According to GGA-PBEsol, Ga4AlP2Bi2Sb [Cm, no. 8] has a unit cell volume of 517.9 Å³, a number of atoms in the cell of 20 and a volume per atom of 25.90 Å³.